We ran r²SCAN on Fe1 Li1 Pt2 in P4/mmm and found that its magnetization M is 0.00 μB per atom.